Calculated properties

CaMg2Se3 (#71) was studied in optB86b-vdW, where its volume of the conventional unit cell equals 267.5 Å³ and its number of atoms in the cell equals 12.

Within DFT-PBEsol, Ti5Ge2Si3 (#10) is found to have a volume of the conventional unit cell of 145.6 Å³ and a number of formula units Z of 1.

Within r2SCAN+rVV10, Y2SiAt2 (#166) is found to have a volume of the conventional unit cell (hexagonal axes, Z = 3) of 505.7 Å³.

Within GFN1-xTB (tight binding), ordered PbTe0.25Se0.75 (#221) is found to have a volume of the conventional unit cell of 217.5 Å³ and a number of atoms in the cell of 8.

Within DFT-r2SCAN, TmS (thulium monosulphide) (#194) is found to have a volume of the conventional unit cell of 239.5 Å³, a number of atoms in the cell of 12 and a volume per atom of 19.96 Å³.

Within DFT-r2SCAN, SrGaSn (#194) is found to have a volume of the conventional unit cell (Z = 4) of 341.0 Å³.

Within DFT-HSE06, HfNb2WC4 (#8) is found to have a volume of the conventional unit cell (16 atoms) of 177.6 Å³ and a volume per atom of 11.10 Å³.

Within PET-OMAD-S (machine-learned potential), InGaSbAs (P4/nmm) is found to have a volume of the conventional unit cell of 182.0 Å³ and a number of atoms in the cell of 8.

Within r2SCAN+rVV10, Ca2Sc2O5 (#166) is found to have a volume of the conventional unit cell (hexagonal axes, Z = 6) of 670.1 Å³ and a volume per atom of 12.41 Å³.

Within DFT-PBEsol, C49 TiSi2 (Cmcm) is found to have a volume of the conventional unit cell of 166.8 Å³ and a number of atoms in the cell of 12.

CdO (cadmium monoxide) (#136) was studied in PBE+D3(BJ), where its volume of the conventional unit cell equals 140.4 Å³, its number of atoms in the cell equals 8 and its volume per atom equals 17.55 Å³.

Within DFT-HSE06, Ni6SiGa (#123) (remark: doubtful) is found to have a volume of the conventional unit cell (8 atoms) of 87.90 Å³.

Ba2IrZnN (#123) was studied in SevenNet-l3i5 (machine-learned potential), where its volume of the conventional unit cell (Z = 1) equals 126.4 Å³.

Within DFT-HSE06, Li2CuN (P63/mmc) is found to have a volume of the conventional unit cell (Z = 2) of 85.68 Å³.

TaWAu8 (Cmmm) was studied in HISS, where its volume of the conventional unit cell (20 atoms) equals 342.2 Å³.

Within r2SCAN+rVV10, TlAgS (#62) is found to have a volume of the conventional unit cell (12 atoms) of 266.5 Å³ and a volume per atom of 22.21 Å³.